DFT results

YS contact on GaAs(001) / r2SCAN meta-GGA / interfacial energy γ: 0.09 J/m2
VNi2 contact on AlN(000-1) / r2SCAN meta-GGA / interfacial energy γ: 2.62 J/m2